Calculations on Ag$_{3}$TaTe$_{2}$Se$_{2}$ (space group Cmm2, No. 35) with r²SCAN+rVV10 yield an average Bader volume of Ag of 23.4 Å³, an average Bader volume of Ta of 16.4 Å³, an average Bader volume of Te of 42.3 Å³ and an average Bader volume of Se of 34.3 Å³.
With DD-RSH-CAM, we obtain for Al-site Mg in AlSb (space group F$\bar{4}$3m, No. 216) a (0/−) defect level above the top of the valence band of 0.06 eV and a (0/−) defect level below the bottom of the conduction band of 1.75 eV.
Calculations on Mg$_{2}$Tl (space group P$\bar{6}$2m, No. 189) with r²SCAN yield an interband part of Im ε(ω) at a photon energy of 0.5 eV of 37, an interband part of Im ε(ω) at a photon energy of 0.75 eV of 40, an interband part of Im ε(ω) at a photon energy of 1 eV of 47, an interband part of Im ε(ω) at a photon energy of 1.25 eV of 45, an interband part of Im ε(ω) at a photon energy of 1.5 eV of 66 and an interband part of Im ε(ω) at a photon energy of 2 eV of 37.
Calculations on Pt$_{7}$Ge$_{2}$B$_{2}$ (space group Cmmm, No. 65) with r²SCAN yield a width of the hyperbolic region of 0.00 eV and an average interband ε₂ between 800 and 2500 nm of 37.